glassy Ge<sub>40</sub>Si<sub>28</sub>Se<sub>32</sub> | r2SCAN with HSE06's shift (remark: a learned potential made the glass) | refractive index at 1550 nm 3.684
glassy Ge<sub>20</sub>Sb<sub>22</sub>Te<sub>27</sub>Se<sub>31</sub> | r2SCAN with HSE06's shift (remark: a learned potential made the glass) | refractive index at 1550 nm 4.009
glassy As<sub>29</sub>S<sub>71</sub> | r2SCAN with HSE06's shift (remark: a learned potential made the glass) | refractive index at 1550 nm 2.326